{"formula": "titanium vanadium carbide Ti2V2C3", "sg": "C2/c, No. 15", "xc": "r²SCAN", "ρ(300 K) [micro-ohm cm]": 36.8}
{"formula": "molybdenum gold carbide Mo2AuC", "sg": "P63/mmc, No. 194", "xc": "PBEsol", "ρ(300 K) [micro-ohm cm]": 37.8}
{"formula": "AuGaSn intermetallic", "sg": "F-43m, No. 216", "xc": "r²SCAN", "ρ(300 K) [micro-ohm cm]": 16.2}
{"formula": "HfAg intermetallic", "sg": "P4/nmm, No. 129", "xc": "r²SCAN", "ρ(300 K) [micro-ohm cm]": 17.0}
{"formula": "niobium tungsten vanadium carbide NbW3VC5", "sg": "P3m1, No. 156", "xc": "PBEsol", "ρ(300 K) [micro-ohm cm]": 43.9}
{"formula": "MgScPdNi", "sg": "F-43m", "xc": "r²SCAN", "ρ(300 K) [micro-ohm cm]": 10.4}
{"formula": "YTiPt6 intermetallic", "sg": "P4/mmm, No. 123", "xc": "PBEsol+SOC", "ρ(300 K) [micro-ohm cm]": 22.0}
{"formula": "niobium germanide Nb3Ge2", "sg": "P4/mbm, No. 127", "xc": "PBEsol", "ρ(300 K) [micro-ohm cm]": 56.1}